triclinic Hf$_{7}$ZrO$_{16}$ (P1), F$_{O}$, Wyckoff position 1a (0.19, 0.55, 0.4) / r2SCAN with HSE06 band edges / no. of unpaired e⁻ (charge +1): 0.00 / no. of unpaired e⁻ (charge 0): 1 / no. of unpaired e⁻ (charge -1): 0.00
trigonal BaMg$_{2}$Sb$_{2}$ (P$\bar{3}$m1), Sb$_{i}$ / r2SCAN+rVV10 with HSE06 band edges / no. of unpaired e⁻ (charge +3): 0.00 / no. of unpaired e⁻ (charge +2): 1 / no. of unpaired e⁻ (charge +1): 0.00 / no. of unpaired e⁻ (charge 0): 1